{"formula": "MoYO4", "sg": "#15", "xc": "r2SCAN+U", "bulk modulus [GPa]": 163}
{"formula": "Hf3Zr3GeSi2", "sg": "P-62m", "xc": "DFT-PBEsol", "bulk modulus [GPa]": 138}
{"formula": "Sc6As3P2S", "sg": "#12", "xc": "DFT (r2SCAN)", "bulk modulus [GPa]": 98}
{"formula": "C2H9GaN2", "sg": "#9", "xc": "r2SCAN+rVV10", "bulk modulus [GPa]": 9}
{"formula": "V4Nb2O9", "sg": "#144", "xc": "DFT (r2SCAN)", "bulk modulus [GPa]": 176}
{"formula": "V6YSr9O26", "sg": "#6", "xc": "r2SCAN+U", "bulk modulus [GPa]": 80}
{"formula": "ZnMo4C2P", "sg": "#187", "xc": "MACE-MPA-0 (machine-learned potential)", "bulk modulus [GPa]": 207}
{"formula": "RhNiLaSbP", "sg": "#129", "xc": "DFT (r2SCAN)", "bulk modulus [GPa]": 125}
{"formula": "PdNi5Ti2", "sg": "#21", "xc": "DFT-PBEsol", "remark": "doubtful: it relaxed to a cell whose proportions differ from the given one's by over 8%", "bulk modulus [GPa]": 210}
{"formula": "SnIrCoSc3", "sg": "#139", "xc": "SevenNet-0 (machine-learned potential)", "bulk modulus [GPa]": 108}
{"formula": "Cu2ZrSc", "sg": "#6", "xc": "DFT (r2SCAN)", "bulk modulus [GPa]": 102}
{"formula": "Sn4Pd3Co", "sg": "#164", "xc": "DFT-PBEsol", "bulk modulus [GPa]": 127}
{"formula": "W2GaC", "sg": "P63/mmc", "xc": "PET-OMat-S (machine-learned potential)", "bulk modulus [GPa]": 197}
{"formula": "Al3Ni2", "sg": "#139", "xc": "MACE-MPA-0 (machine-learned potential)", "bulk modulus [GPa]": 152}
{"formula": "Sr2FeAs2O6", "sg": "C2/m", "xc": "r2SCAN+U", "bulk modulus [GPa]": 62}
{"formula": "Pb3CaTe4", "sg": "#166", "xc": "DFT (r2SCAN)", "bulk modulus [GPa]": 42}